DFT results

r2SCAN+SOC run on Br2 Cl2 K1 Rb1 Tl2 (P2/m) finished: mixing energy relative to RbKTl2Cl4 and RbKTl2Br4 in the P2/m structure = 11.19 meV per atom